Computed values

formula & space group & method & result \\
\hline
RbUO$_{3}$Cl & P2$_{1}$/m, no. 11 & r²SCAN & average Rb Bader charge 0.90 e; average U Bader charge 2.98 e; average O Bader charge -1.05 e; average Cl Bader charge -0.73 e \\
CsKLiBi & R3m & r2SCAN+rVV10 shifted to the HSE06 gap & long-wavelength limit of the optical refractive index n$_{∞}$ 2.86; optical dielectric constant 8.16; refractive index at 589 nm 3.19; Δn(λ → ∞) 0.128; 589 nm birefringence 0.591; optical absorption edge at 1 μm⁻¹ (direct transitions only) 0.53 eV \\
CsHgF & P4/nmm, no. 129 & B3PW91 & theoretical lowest direct band-gap energy E$_{dir}$ 2.963 eV \\
Lu(SeO3)F & P21/c & r²SCAN & ε(0) 10.8 \\